First-principles data

RbAg2RhF6 in R-3 | DFT (PBEsol) | computed Eg 1.4 eV
monoclinic B2Cl8Pb in C2/c | r²SCAN+rVV10 | EFG Vzz (Pb) 7.29 ×10²¹ V/m² | EFG asymmetry parameter η at the Pb site 0.64 | EFG Vzz (B) -0.71 ×10²¹ V/m² | EFG asymmetry parameter η at the B site 0.56 | B quadrupolar coupling magnitude 0.695 MHz | frequency of the uppermost B NQR line 0.366 MHz
hexagonal Ca6MnN5(10-11) in P63/mcm, N-terminated, with Ca and MnN beneath and, on the other side, Ca-terminated, with N, N, Ca, Ca and Ca beneath | DFT (r2SCAN) | avg. surface energy γs 1.06 J m-2 | occupied surface-state energy referenced to the valence band top 0.30 eV | unoccupied surface-state depth (Ec − Ess) 0.40 eV | azimuthally averaged mean surface stress (tensile > 0) 0.3 N/m
orthorhombic NbO8Sr4V in Cmmm | r²SCAN+U | net magnetic moment μ 0.0 Bohr magnetons per atom